First-principles data

PBEsol+DMFT at 600 K, paramagnetic gives praseodymium cobaltite [Cmcm] (double counting: following, kelvin: 600) (remark: 4f levels left out; 4f moments left out) a gap of the paramagnet by DMFT of 2.4 eV, a paramagnet's largest lasting local moment along one axis by DMFT of 3.61 μB and a largest instantaneous local moment along one axis by DMFT of 3.66 μB.